| Formula | Symmetry | Method | Result |
|---|---|---|---|
| V2Pd3 | Cmcm | r2SCAN | E_f -0.26 eV/atom |
| ScCu9In2 | R-3m | r2SCAN | absorption cross section per particle volume (C_abs/V) for a small sphere immersed in water, 400 to 700 nm 17 μm²/μm³; absorption cross section per particle volume (C_abs/V) for a small sphere immersed in water, 700 to 1350 nm 3.6 μm²/μm³ |